Computed values

Formula, Symmetry, Method, Result
ScCuGe, Pnma, r2SCAN, mean Bader basin volume (Sc) 11.3 Å³; mean Bader basin volume (Cu) 15.0 Å³; mean Bader basin volume (Ge) 22.4 Å³
hexagonal AgGaSr, No. 187, r2SCAN, resistivity times mean free path along worst axis 12.8 ×10⁻¹⁶ Ω m²